When cubic KPdRb (F-43m, no. 216) is calculated with r2SCAN+rVV10, the cell volume V is 480.7 Å³ and the number of atoms in the cell is 12. We ran r2SCAN+rVV10 on La2CI2 (R-3m) and found that its volume of the conventional unit cell (hexagonal axes) is 472.7 Å³ and its number of atoms in the cell is 15.